First-principles data

At the HSE06 + SOC level, Ge/Cd0.0625Mg0.9375S0.875Te0.125 on Ge(110) shows a hole barrier from the first layer into the second of 2.254 eV, a theoretical first layer's gap of 0.716 eV and a theoretical second layer's gap of 3.296 eV.
At the a dielectric-dependent hybrid + SOC level, PbHfO3/Ba0.5Sr0.5Sn0.5Ti0.5O3 on PbHfO3(001) shows a hole barrier from the first layer into the second of 0.857 eV, a theoretical first layer's gap of 3.484 eV and a theoretical second layer's gap of 4.789 eV.
At the a dielectric-dependent hybrid + SOC level, the LaScO<sub>3</sub>/PbZrO<sub>3</sub> heterojunction (substrate: PbZrO<sub>3</sub>(001)) shows a hole barrier from the first layer into the second of -0.754 eV, a theoretical first layer's gap of 6.038 eV and a theoretical second layer's gap of 3.495 eV.
At the a dielectric-dependent hybrid + SOC level, β-Al0.5Ga1.5O3/β-Al1.5Ga0.5O3 on β-Al0.5Ga1.5O3(−201) (remark: this method failed a lab check: barrier for holes) shows a hole barrier from the first layer into the second of 0.351 eV.
According to a dielectric-dependent hybrid + SOC, the β-Al<sub>1.25</sub>In<sub>0.5</sub>Ga<sub>0.25</sub>O<sub>3</sub>/β-In<sub>0.25</sub>Ga<sub>1.75</sub>O<sub>3</sub> heterojunction (substrate: β-In<sub>0.25</sub>Ga<sub>1.75</sub>O<sub>3</sub>(010)) (remark: this method failed a lab check: barrier for holes) has a hole barrier from the first layer into the second of -0.098 eV.
At the HSE06 + SOC level, Al0.625Ga0.375Sb/Zn0.9375Cd0.0625Te on Al0.0625Ga0.9375Sb(110) shows a hole barrier from the first layer into the second of 0.580 eV, a theoretical first layer's gap of 1.267 eV and a theoretical second layer's gap of 1.910 eV.
At the a dielectric-dependent hybrid + SOC level, the β-Al<sub>0.25</sub>In<sub>0.25</sub>Ga<sub>1.5</sub>O<sub>3</sub>/β-AlIn<sub>0.5</sub>Ga<sub>0.5</sub>O<sub>3</sub> heterojunction (substrate: β-AlIn<sub>0.5</sub>Ga<sub>0.5</sub>O<sub>3</sub>(001)) (remark: this method failed a lab check: barrier for holes) shows a hole barrier from the first layer into the second of 0.0452 eV.
At the HSE06 + SOC level, the Al<sub>0.875</sub>Ga<sub>0.125</sub>As/In<sub>0.4375</sub>Al<sub>0.5625</sub>P heterojunction (substrate: GaAs(001)) shows a hole barrier from the first layer into the second of 0.336 eV, a theoretical first layer's gap of 1.965 eV and a theoretical second layer's gap of 2.177 eV.
According to HSE06 + SOC, the Al<sub>0.9375</sub>Ga<sub>0.0625</sub>As/In<sub>0.5</sub>Al<sub>0.5</sub>P heterojunction (substrate: Al<sub>0.875</sub>Ga<sub>0.125</sub>As(001)) has a hole barrier from the first layer into the second of 0.255 eV, a theoretical first layer's gap of 1.989 eV and a theoretical second layer's gap of 2.195 eV.
According to a dielectric-dependent hybrid + SOC, the Sr<sub>0.5</sub>Pb<sub>0.5</sub>Ti<sub>0.75</sub>Ge<sub>0.25</sub>O<sub>3</sub>/KTaO<sub>3</sub> heterojunction (substrate: SrTiO<sub>3</sub>(001)) has a hole barrier from the first layer into the second of 1.221 eV, a theoretical first layer's gap of 2.709 eV and a theoretical second layer's gap of 3.854 eV.
At the HSE06 + SOC level, AlSb/Hg0.1875Zn0.8125Te on AlSb(110) shows a hole barrier from the first layer into the second of 0.211 eV, a theoretical first layer's gap of 1.54 eV and a theoretical second layer's gap of 1.44 eV.
At the a dielectric-dependent hybrid + SOC level, the BaHf<sub>0.5</sub>Sn<sub>0.5</sub>O<sub>3</sub>/LaScO<sub>3</sub> heterojunction (substrate: BaHf<sub>0.5</sub>Sn<sub>0.5</sub>O<sub>3</sub>(001)) shows a hole barrier from the first layer into the second of -0.485 eV, a theoretical first layer's gap of 6.440 eV and a theoretical second layer's gap of 5.989 eV.
According to a dielectric-dependent hybrid + SOC, the AgTaO₃/BiAl₀.₂₅Sc₀.₇₅O₃ heterojunction, coherently strained to (001)-oriented AgTaO₃ has a hole barrier from the first layer into the second of -0.283 eV, a theoretical first layer's gap of 3.324 eV and a theoretical second layer's gap of 3.366 eV.
At the HSE06 + SOC level, the In<sub>0.4375</sub>Al<sub>0.5625</sub>As<sub>0.4375</sub>P<sub>0.5625</sub>/In<sub>0.3125</sub>Ga<sub>0.6875</sub>As heterojunction (substrate: GaAs(001)) shows a hole barrier from the first layer into the second of -0.629 eV, a theoretical first layer's gap of 2.004 eV and a theoretical second layer's gap of 0.878 eV.
At the a dielectric-dependent hybrid + SOC level, β-Al0.25Ga1.75O3/β-AlIn0.25Ga0.75O3 on β-Al0.25Ga1.75O3(010) (remark: this method failed a lab check: barrier for holes) shows a hole barrier from the first layer into the second of 0.128 eV.
At the a dielectric-dependent hybrid + SOC level, the PbTiO<sub>3</sub>/La<sub>0.5</sub>Bi<sub>0.5</sub>ScO<sub>3</sub> heterojunction (substrate: PbTiO<sub>3</sub>(001)) shows a hole barrier from the first layer into the second of 0.119 eV, a theoretical first layer's gap of 2.467 eV and a theoretical second layer's gap of 3.769 eV.
According to HSE06 + SOC, the AlAs/ZnS<sub>0.6875</sub>Te<sub>0.3125</sub> heterojunction (substrate: GaAs(110)) has a hole barrier from the first layer into the second of 0.151 eV, a theoretical first layer's gap of 1.969 eV and a theoretical second layer's gap of 1.954 eV.
According to HSE06 + SOC, the InAs/Zn<sub>0.4375</sub>Cd<sub>0.5625</sub>S<sub>0.3125</sub>Te<sub>0.6875</sub> heterojunction (substrate: GaSb(110)) has a hole barrier from the first layer into the second of 0.304 eV, a theoretical first layer's gap of 0.253 eV and a theoretical second layer's gap of 1.356 eV.
According to a dielectric-dependent hybrid + SOC, β-Al0.75Ga1.25O3/β-Al1.25Ga0.75O3 on β-Al0.25Ga1.75O3(−201) (remark: this method failed a lab check: barrier for holes) has a hole barrier from the first layer into the second of 0.159 eV.
According to HSE06 + SOC, the Si/Si<sub>0.90625</sub>Sn<sub>0.09375</sub> heterojunction (substrate: Si<sub>0.3</sub>Ge<sub>0.7</sub>(001)) has a hole barrier from the first layer into the second of -0.122 eV and a theoretical first layer's gap of 0.660 eV.
According to HSE06 + SOC, AlAs0.8125Sb0.1875/Ge on Ge(110) has a hole barrier from the first layer into the second of -0.828 eV, a theoretical first layer's gap of 1.399 eV and a theoretical second layer's gap of 0.716 eV.
According to a dielectric-dependent hybrid + SOC, the β-AlGaO<sub>3</sub>/β-Al<sub>0.25</sub>Ga<sub>1.75</sub>O<sub>3</sub> heterojunction (substrate: β-AlGaO<sub>3</sub>(001)) (remark: this method failed a lab check: barrier for holes) has a hole barrier from the first layer into the second of -0.110 eV.
According to a dielectric-dependent hybrid + SOC, the β-In<sub>0.25</sub>Ga<sub>1.75</sub>O<sub>3</sub>/β-AlIn<sub>0.5</sub>Ga<sub>0.5</sub>O<sub>3</sub> heterojunction (substrate: β-In<sub>0.25</sub>Ga<sub>1.75</sub>O<sub>3</sub>(−201)) (remark: this method failed a lab check: barrier for holes) has a hole barrier from the first layer into the second of -0.009 eV.
At the a dielectric-dependent hybrid + SOC level, the BaTiO<sub>3</sub>/KTaO<sub>3</sub> heterojunction (substrate: SrTiO<sub>3</sub>(001)) shows a hole barrier from the first layer into the second of 0.541 eV, a theoretical first layer's gap of 3.203 eV and a theoretical second layer's gap of 3.854 eV.
At the a dielectric-dependent hybrid + SOC level, the LaAl<sub>0.25</sub>Sc<sub>0.75</sub>O<sub>3</sub>/SrHf<sub>0.5</sub>Ge<sub>0.5</sub>O<sub>3</sub> heterojunction (substrate: KTaO<sub>3</sub>(001)) shows a hole barrier from the first layer into the second of 0.422 eV, a theoretical first layer's gap of 6.28 eV and a theoretical second layer's gap of 6.96 eV.
According to HSE06 + SOC, the Ge/Al<sub>0.5</sub>Ga<sub>0.5</sub>As<sub>0.5625</sub>P<sub>0.4375</sub> heterojunction (substrate: Ge(110)) has a hole barrier from the first layer into the second of 1.072 eV, a theoretical first layer's gap of 0.716 eV and a theoretical second layer's gap of 1.972 eV.
According to HSE06 + SOC, Al0.75Ga0.25N/AlN on Al0.75Ga0.25N(0001) (remark: this method failed a lab check: barrier for holes) has a hole barrier from the first layer into the second of 0.118 eV.
According to HSE06 + SOC, the GaSb/In<sub>0.375</sub>Al<sub>0.25</sub>Ga<sub>0.375</sub>As<sub>0.25</sub>Sb<sub>0.75</sub> heterojunction (substrate: InAs<sub>0.875</sub>P<sub>0.125</sub>(001)) has a hole barrier from the first layer into the second of 0.166 eV and a theoretical first layer's gap of 0.627 eV.
According to a dielectric-dependent hybrid + SOC, the β-Al<sub>0.25</sub>Ga<sub>1.75</sub>O<sub>3</sub>/β-AlIn<sub>0.25</sub>Ga<sub>0.75</sub>O<sub>3</sub> heterojunction (substrate: β-Ga<sub>2</sub>O<sub>3</sub>(001)) (remark: this method failed a lab check: barrier for holes) has a hole barrier from the first layer into the second of 0.113 eV.
According to HSE06 + SOC, AlP0.3125Sb0.6875/AlSb on InAs(001) has a hole barrier from the first layer into the second of -0.133 eV, a theoretical first layer's gap of 1.190 eV and a theoretical second layer's gap of 1.419 eV.
According to a dielectric-dependent hybrid + SOC, the BaHf<sub>0.5</sub>Ti<sub>0.5</sub>O<sub>3</sub>/BaSnO<sub>3</sub> heterojunction (substrate: BaSnO<sub>3</sub>(001)) has a hole barrier from the first layer into the second of 0.449 eV, a theoretical first layer's gap of 4.13 eV and a theoretical second layer's gap of 3.03 eV.
At the a dielectric-dependent hybrid + SOC level, β-Ga2O3/β-Al0.75Ga1.25O3 on β-Ga2O3(010) (remark: this method failed a lab check: barrier for holes) shows a hole barrier from the first layer into the second of -0.008 eV.